Within band alignment in G0W0 (on r2SCAN's bands), the (0001) surface of Bi₄As₂Se₃ (P3̄m1, no. 164) is found to have a G0W0 ionization potential of the most stable surface of 6.01 eV and a surface G0W0 electron affinity of 5.42 eV.
Within HSE06 + spin-orbit coupling, Ca₅Ga₂Sb₆ (Pbam, no. 55) is found to have an intrinsic σ/τ along c at 300 K of 0.021 ×10¹⁸ per Ω m s, an intrinsic σ/τ along c at 600 K of 1.1 ×10¹⁸ per Ω m s and an intrinsic σ/τ along c at 900 K of 4.6 ×10¹⁸ per Ω m s.
Within r2SCAN meta-GGA, Hf₂Au₆Zn (C2/m, no. 12) is found to have an EFG tensor eigenvalue V_zz for Hf of -7.20 ×10²¹ V/m², a magnitude of C_Q(Hf) of 587 MHz, a Hf NQR frequency ν_NQR (highest line) of 121 MHz, an EFG tensor eigenvalue V_zz for Zn of 0.91 ×10²¹ V/m² and an asymmetry parameter of the electric field gradient at Zn of 0.53.
Within r2SCAN meta-GGA, Ag₃Sc₃ZrSe₈ (R3̄m, no. 166) is found to have a dE_g/dP of -44.7 meV/GPa, a calculated hydrostatic deformation potential of the gap (dE_g/dlnV) of 2.53 eV, a calculated derivative of the smallest direct gap with respect to ln V of 2.27 eV and a bulk modulus of 56.6 GPa.
Within r2SCAN meta-GGA, BaCa₆O(PO₄)₄ (R3̄m, no. 166) (remark: without LO-TO splitting) is found to have a maximum zone-center phonon frequency (no LO-TO splitting) of 1092 cm^-1.
Within r2SCAN+U, Mo₂Si₄O₇(PO₄)₄ (P1̄, no. 2) (at 300 K) is found to have a 50% thermal conductivity accumulation frequency at 100 nm grain size of 105 cm^-1 and a 90% thermal conductivity accumulation frequency at 100 nm grain size of 397 cm^-1.
Within HSE06 + spin-orbit coupling, Bi₃InSn₂Se₈ (C2/m, no. 12) is found to have an electron effective mass along the lightest direction of 0.085 m_0, a largest eigenvalue of the electron effective-mass tensor of 1.8 m_0, an electron DOS effective mass of 0.26 m_0, a N_c at 300 K of 3.3e+18 cm^-3, an effective hole mass of 0.58 m_0 and a hole effective mass along the lightest direction of 0.45 m_0.
ZnAl₂O₄ (P4̄2m, no. 111) was studied in DFT (PBEsol), where its elastic stiffness c33 equals 147.5 GPa, its elastic stiffness c44 equals 62.86 GPa, its Poisson's ratio (Voigt–Reuss–Hill average) equals 0.310, its longitudinal sound velocity v_l (polycrystalline) equals 7.104 km s⁻¹, its aggregate shear-wave velocity V_S equals 3.727 km s⁻¹ and its Debye temperature Θ_D from the average sound velocity equals 546.7 K.